Calculated properties

compound & symmetry & case & theory & unpaired electrons (charge 0) & unpaired electrons (charge -1) & unpaired electrons (charge -2) \\
\hline
cubic Ba$_{2}$GaNbO$_{6}$ & Fm-3m & antisite Ga on the Nb sublattice & r2SCAN with HSE06 band edges & 2 & 1 & 0.00 \\